formula & space group & functional & result \\
\hline
trigonal Cu3P2S8 & P-3m1 & r2SCAN+rVV10 & field gradient Vzz (Cu) -6.41 ×10²¹ V/m²; field gradient's asymmetry (Cu) 0.24; quadrupole coupling size (Cu) 34.1 MHz; highest NQR line (Cu) 17.2 MHz; field gradient Vzz (P) -2.39 ×10²¹ V/m²; field gradient's asymmetry (P) 0.00 \\
tetragonal LiHg2GaS4 & I-42m & r2SCAN+rVV10 & energy of formation -0.69 eV per atom \\